First-principles data

compound, symmetry, system, functional, result
monoclinic IO₄SrTc, "C2/m, monoclinic", -, r²SCAN+rVV10, electron mass (at 2° from the normal to the ab plane) 2.5 m_e; electron mass (along b) 4.2 m_e; electron mass (at 2° from a) 9.5 m_e
orthorhombic CoK₂O₃, "Cmce, orthorhombic", -, r2SCAN meta-GGA, calculated band gap 1.4 eV
monoclinic O₈P₂SbV, "P2₁/m, monoclinic", at 600 kelvin, r²SCAN+U, frequency below which heat is carried in 100 nm grains (50%) 65 cm-1; frequency below which heat is carried in 100 nm grains (90%) 353 cm-1
double perovskite Ba₂NbO₆Sc, -, conduction electrons, HSE06 + spin-orbit coupling, Seebeck coefficient at 900 K (doping 1e+18 per cm³) -761 μV/K; Seebeck coefficient at 900 K (doping 1e+19 per cm³) -562 μV/K; Seebeck coefficient at 900 K (doping 1e+20 per cm³) -365 μV/K; Seebeck coefficient at 900 K (doping 1e+21 per cm³) -174 μV/K
tetragonal Al₂Au₂La, "I4/mmm, tetragonal", -, r2SCAN meta-GGA, states at the Fermi level per eV per atom of its element (La 5d) 0.81; states at the Fermi level per eV per atom of its element (La 4f) 0.090; states at the Fermi level per eV per atom of its element (Au 5d) 0.094; states at the Fermi level per eV per atom of its element (Al 3p) 0.42
cubic Mg₂NY₆, "Fm-3m, cubic", ε_biax = -2.4% in the (001) plane, HSE06 hybrid DFT, calculated band gap 0.0 eV
cubic GeHf₃O₈, "P-43m, cubic", "(1 1 1)-oriented surface, O termination above 3 O, from the bulk band edges", r2SCAN meta-GGA, surface ionization energy 7.4 eV
orthorhombic BaBeF₃H, "Pnma, orthorhombic", -, r2SCAN meta-GGA, volume 14 Å³ per atom
InMo3Te3, P63/m, -, r2SCAN meta-GGA, shear modulus 21 GPa; Young's modulus 53 GPa
YbNi4Au, F-43m, -, BEEF-vdW, volume 14 Å³ per atom
tetragonal AlTaTi, "P4/nmm, tetragonal", -, TPSS, density of states within about 0.2 eV of the Fermi level 0.998 states/eV per atom
monoclinic Ba₂Ca₃Sb₄, "P2₁/c, monoclinic", -, r²SCAN+rVV10, electron mass (along a) 1.5 m_e; electron mass (normal to the ab plane) 5.0 m_e; electron mass (along b) 6.6 m_e
monoclinic AsSb₃Te₆, "P2₁/m, monoclinic", hole carriers, HSE06 + spin-orbit coupling, Seebeck coefficient at 900 K (doping 1e+18 per cm³) -133 μV/K; Seebeck coefficient at 900 K (doping 1e+19 per cm³) -97 μV/K; Seebeck coefficient at 900 K (doping 1e+20 per cm³) 177 μV/K; Seebeck coefficient at 900 K (doping 1e+21 per cm³) 95 μV/K
Ca4Hf4O11, Pm, -, r2SCAN meta-GGA, calculated least direct gap 0.93 eV; calculated band gap with spin-orbit coupling 0.93 eV
tetragonal ScSr₈, "I4/mmm, tetragonal", -, r2SCAN meta-GGA, states at the Fermi level 1.13 per eV per atom
cubic CuNdO₃, "Pm-3m, cubic", -, PBEsol+SOC, calculated band gap 0.0 eV